DFT results

With r²SCAN, we obtain for a substitutionally disordered alloy of Ti<sub>2.25</sub>Zr<sub>0.75</sub>Si (space group P4<sub>2</sub>/n) a heat of mixing of 36.2 meV/atom, a ΔH<sub>mix</sub>/[x(1 − x)] of 0.257 eV per shared site, a mass per unit volume of 4.85 g cm⁻³ and a volume expansion relative to Vegard's rule of 0.6 %.
Calculations on ordered Hf<sub>0.875</sub>Zr<sub>0.125</sub>O<sub>2</sub> (space group P1) with r²SCAN yield a single-crystal elastic constant C11 of 370 GPa, a single-crystal elastic constant C12 of 176 GPa, a single-crystal elastic constant C13 of 129 GPa, a single-crystal elastic constant C22 of 365 GPa, a single-crystal elastic constant C23 of 129 GPa and a single-crystal elastic constant C33 of 384 GPa.
Calculations on C13H13N3O5 (space group P-1) with r2SCAN+rVV10 shifted to the HSE06 gap yield a RI (long-wavelength limit) of 2.11, an ε<sub>∞</sub> of 4.47, a Δn (long-wavelength limit) of 1.206, a birefringence at a wavelength of 589 nm of 3.716 and an absorption threshold for vertical transitions at α = 1 μm⁻¹ of 2.09 eV.
Calculations on LaMoN<sub>3</sub> (space group C2/c) with Boltzmann equation in r2SCAN yield a coherence fraction κ<sub>C</sub>/(κ<sub>P</sub> + κ<sub>C</sub>) at 300 K from r2SCAN BTE calculations of 8.82 %, a κ<sub>ph</sub> anisotropy (most conductive over least conductive direction) at T = 300 K in r2SCAN of 1.77, a lattice thermal conductivity along the least conductive direction at 300 K (r2SCAN) of 2.76 W/m-K, a mean fractional phonon linewidth ⟨Γ/ω⟩ at T = 300 K from r²SCAN of 2.1 % and a r2SCAN BTE lattice thermal conductivity at 300 K, averaged over x, y and z of 3.58 W/m-K.
Calculations on LaAgMo<sub>2</sub>O<sub>8</sub> (space group I-4) (+3% biaxial strain in the (001) plane) with PBEsol yield a theoretical smallest direct gap of 2.413 eV.
With r²SCAN, we obtain for Y<sub>5</sub>Ir<sub>4</sub>Au (space group P4/mmm) a nearest-neighbour Y–Ir distance of 2.94 Å and a nearest-neighbour Y–Au distance of 3.11 Å.
Calculations on Be<sub>3</sub>HgTe<sub>4</sub> (space group P-43m) with PET-OMAD-S (machine-learned potential) yield a wavenumber of the lowest-lying optical phonon at the Brillouin zone centre (negative if imaginary) of 48.98 cm⁻¹.
Calculations on Ca<sub>12</sub>Zn<sub>6</sub>In (space group Im-3) with r²SCAN yield a shear modulus μ of 15.9 GPa, an E-modulus of 39.9 GPa, a transverse contraction ratio of 0.26, a mass per unit volume of 2.86 g cm⁻³, a bulk modulus of elasticity of 27.4 GPa and a universal anisotropy index A^U of 0.01.
With r2SCAN+rVV10 with HSE06 band edges, we obtain for Mg<sub>3</sub>P<sub>2</sub>O<sub>8</sub> (011) covered by Mg (10-11) (remark: this method failed a lab check: a barrier's change between two metals on one substrate) an n-SBH of 1.78 eV and a p-SBH of 5.47 eV.
Experimentally, NiSe2 (Pnnm) has a density of 6.72 g/cm³ (kullerudite, calculated from X-ray cell). Calculations on marcasite-type NiSe<sub>2</sub> (space group Pnnm) with r²SCAN yield an energy above hull (E<sub>hull</sub>) of 0.0 meV/atom, a cohesion energy of 3.56 eV per atom and a mass per unit volume of 6.42 g cm⁻³.
With HSE06, we obtain for Sr<sub>3</sub>In<sub>2</sub>O<sub>6</sub> (space group I4/mmm) an E<sub>f</sub> of -2.2 eV per atom.
Calculations on HfZrInAl (space group P4mm) with HSEsol (remark: without LO-TO splitting) yield a highest optical phonon frequency at Γ of 306 cm⁻¹.
With MACE-MPA-0 (machine-learned potential), we obtain for Ta5VCr2 (space group I4/mmm) (+3% biaxial strain in the (110) plane) a total energy per atom referenced to zero strain of 28.25 meV/atom and a half-trace of the in-plane stress tensor (compression negative) of 8.888 GPa.
Calculations on PNBrCl (space group Cm) (2 + 2 superlattice) with evGW@r2SCAN yield a theoretical band gap of 7.3 eV.
With r²SCAN, we obtain for Ca<sub>4</sub>CoN<sub>4</sub> (space group I4/m) a K<sub>0</sub> of 76 GPa.
Calculations on SrRuTeO<sub>6</sub> (space group P312) with r²SCAN yield an average volume per atom of 14 A^3/atom.
Calculations on HfIr (space group P2<sub>1</sub>/m) with r²SCAN yield a bulk resistivity times mean free path along the axis where the product is largest of 20.6 ×10⁻¹⁶ Ω m².
With r²SCAN, we obtain for MgSc<sub>3</sub>Zr<sub>2</sub>N<sub>6</sub> (space group C2/m) a visible light transmittance of a 10 nm film of 86 %, a width of the energy range where the principal components of Re ε differ in sign of 0.06 eV and an avg. Im ε<sub>inter</sub> for λ from 800 to 2500 nm of 1.0.
Calculations on HfZrTiNi<sub>3</sub>PdAs<sub>4</sub> (space group Pm) with r²SCAN yield an average volume per atom of 16 A^3/atom.
Calculations on Ba3SSe2 (space group P-3m1) (+2% biaxial strain in the (11-20) plane) with LDA yield an average volume per atom of 34 A^3/atom.
Calculations on Na on Hg's site in cinnabar-type HgSe (space group P3221) with the study of a defect (r2SCAN+rVV10, along one configuration coordinate) yield a full width at half-maximum (FWHM) of the defect-related PL band at 300 K of 0.30 eV and a defect electron-phonon coupling strength (Huang-Rhys S) of 23.7.
Calculations on MgLi2GeCl6 (space group R3) with r²SCAN yield an energy above hull (E<sub>hull</sub>) of 53 meV/atom, a cohesion energy of 3.36 eV per atom and a mass per unit volume of 2.55 g cm⁻³.
With r2SCAN+rVV10, we obtain for ordered GeTe<sub>0.75</sub>S<sub>0.25</sub> (space group P2/c) a total magnetic moment per atom of 0.0 μB/atom.
Calculations on Pnma GdAlO3(110) on R3m InSe(0001) with r2SCAN+rVV10 with HSE06 band edges (remark: 4f levels left out) yield a VBO (GdAlO<sub>3</sub> − InSe) of -1.85 eV and a CBO (GdAlO<sub>3</sub> − InSe) of 3.86 eV.